According to revPBE, Cr1 Cu1 O2 in R-3m, rhombohedral (remark: the highest of several in any direction) has a LO(Γ) frequency of 678 1/cm.